Formula	Symmetry	Case	Method	Result
ZnCuRhBa	R3m	-	DFT (r2SCAN)	energy below which phonons contribute half of the electrical resistivity at 77 K 8.8 meV
Ta$_{4}$C$_{2}$SbAs	P$\bar{6}$m2	(11$\bar{2}$0) slab, 5.0 Å thick	r²SCAN+SOC	calculated E$_{gap}$ 0.0 eV
Al$_{5}$Rh$_{4}$Ru	P4/mmm	-	DFT (r2SCAN)	main component V$_{zz}$ of the EFG tensor at Ru 5.18 ×10²¹ V/m²; EFG asymmetry (Ru) 0.00; magnitude of C$_{Q}$(Ru) 57.6 MHz; highest-frequency Ru NQR line 17.3 MHz
Ir$_{5}$Sc$_{6}$Ge	Immm	-	DFT (r2SCAN)	main component V$_{zz}$ of the EFG tensor at Ge 0.74 ×10²¹ V/m²; EFG asymmetry (Ge) 0.73; magnitude of C$_{Q}$(Ge) 3.49 MHz; highest-frequency Ge NQR line 0.555 MHz
TiMo$_{2}$S$_{5}$Se	Cm	lattice parameters set to Hf$_{2}$TiS$_{5}$Se values	rVV10	average DOS within approximately ±0.2 eV of the Fermi level 0.445 states/eV per atom
ordered NiS$_{0.5}$Se$_{0.5}$	P$\bar{4}$m2	-	SCAN	average DOS within approximately ±0.4 eV of the Fermi level 0.575 states/eV per atom
CuBa	Pnma	-	DFT (PBEsol)	average DOS within approximately ±0.2 eV of the Fermi level 0.650 states/eV per atom
In$_{9}$Ni$_{4}$Sc$_{11}$	Cmmm	-	DFT (r2SCAN)	calculated E$_{gap}$ 0.0 eV